Crystal & Symmetry & Case & Method & Result \\
\hline
SrMgTe$_{2}$ & No. 166 & - & WC & calculated smallest direct gap 1.909 eV \\
BaCuSi2P3 & P21/m & - & r2SCAN & calculated smallest direct gap 1.337 eV \\
FeAsTe & No. 14 & - & LAK & calculated smallest direct gap 1.041 eV \\
Zn4InGaO7 & P63/mmc & +2.4% biaxial strain in the (0001) plane, other dimensions held & DD-r2SCANH & calculated smallest direct gap 3.539 eV \\
HgSiS & P3m1 & - & TM & calculated smallest direct gap 1.096 eV \\
Tl$_{3}$In$_{2}$I$_{5}$ & No. 12 & - & HSEsol & calculated smallest direct gap 2.226 eV \\
Hf4ZrS6Se4 & P3m1 & at 2 GPa & PBEsol & calculated smallest direct gap 1.164 eV \\
PdHgF$_{6}$ & No. 148 & - & HSE06 & calculated smallest direct gap 3.644 eV \\
ordered AlAs$_{0.5}$Sb$_{0.5}$ & No. 31 & at 6 gigapascals & PBEsol & calculated smallest direct gap 0.597 eV \\
CuCd$_{2}$InS$_{4}$ & No. 8 & - & HSE12 & calculated smallest direct gap 1.504 eV; median energy of the optical transitions 6.857 eV \\
Li3Hg2In3Se8 & P-4 & - & PBE0 & calculated smallest direct gap 2.342 eV \\
BiTeF & No. 186 & biaxial ε$_{∥}$ = +1%, (0001) plane & PBE0-1/3+SOC & calculated smallest direct gap 2.297 eV; energy relative to the unstrained cell 1.406 meV/atom; mean in-plane stress, positive in tension 0.771 GPa \\